Q: What does DFT-r2SCAN give for MgInAlF6 [No. 149]?
A: The slope of Eg(T) at room temperature is -1.77 meV/K, the ΔEg(ZPR) is -585 meV, the ΔEg at room temperature relative to the static-lattice gap is -965 meV, the temperature-induced bandgap shift from 0 K to 300 K is -380 meV and the directionally averaged high-frequency permittivity is 2.30.

Q: What does DFT-r2SCAN give for Pb7SnTe8 [No. 225]?
A: The thermal expansion contribution to the band gap temperature coefficient at room temperature is 0.15 meV/K, the zero-point lattice expansion (ZPLE) contribution to the band gap ZPR is 9 meV and the lattice-expansion term of the band-gap renormalisation at room temperature is 47 meV.